## HgCu₂GeSSe₃ [Cm, no. 8]
PBEsol results
unit cell volume (16 atoms): 350.1 Å³

## Sn₄Se₇S [P1, no. 1]
LDA results
volume of the unit cell: 339.1 Å³
number of formula units Z: 1
volume per atom: 28.26 Å³

## PtCs₂Se₄ [C2/m, no. 12]
r2SCAN+rVV10 results
volume of the unit cell: 455.4 Å³
number of formula units Z: 2

## Au₅Mg₄Y [P4/mmm, no. 123]
r2SCAN results
unit cell volume (Z = 1): 186.0 Å³

## Cu₃AuMg₄ [P4/mmm, no. 123]
r2SCAN results
volume of the unit cell: 126.2 Å³
number of formula units Z: 1

## NiLa₂Ge₃ [Pmm2, no. 25]
HSE06 results
unit cell volume (6 atoms): 132.7 Å³

## vacancy-ordered double perovskite Rb2TeBr6 [Fm-3m]
optB88-vdW results
conventional cell volume (36 atoms): 1245 Å³

## La₃Mg₂C [P2/m, no. 10]
r2SCAN results
cell volume (6 atoms): 170.0 Å³
volume per atom: 28.34 Å³